Computed values

formula  space group  functional  result
Ca₂FeAl₂Si₃O₁₂(OH)  P2₁/m  r²SCAN+U  volume of the unit cell (44 atoms) 461.6 Å³; volume per atom 10.49 Å³
TaAl  R3̄m  PET-OMat-S (machine-learned potential)  volume of the unit cell (hexagonal axes) 104.4 Å³; number of atoms in the cell 6
NaLaSi2O6  P4/mmm  PBEsol  volume of the unit cell (Z = 1) 95.21 Å³; volume per atom 9.521 Å³
InAlN2  P3m1  optB88-vdW  volume of the unit cell 53.58 Å³; number of formula units Z 1; volume per atom 13.39 Å³
Ga2PAs  Pmc21  PBEsol+D3(BJ)  volume of the unit cell 169.6 Å³; number of formula units Z 2
PtSb₄  Ccce  PBEsol  volume of the unit cell (20 atoms) 494.2 Å³; volume per atom 24.71 Å³
GeZr₂S₃Se₃  P3m1  LDA  volume of the unit cell 192.3 Å³; number of formula units Z 1
BaSr₄Zn  P4/mmm  PET-OMAD-S (machine-learned potential)  volume of the unit cell 266.0 Å³; number of atoms in the cell 6